Simulation summary

Calculations on RhRuCe in Imma with r2SCAN yield a volume of the unit cell of 213.1 Å³, a number of atoms in the cell of 12 and a volume per atom of 17.76 Å³.
With r2SCAN, we obtain for Ba5Sb4 in Cmce a volume of the unit cell of 1498 Å³ and a number of formula units Z of 4.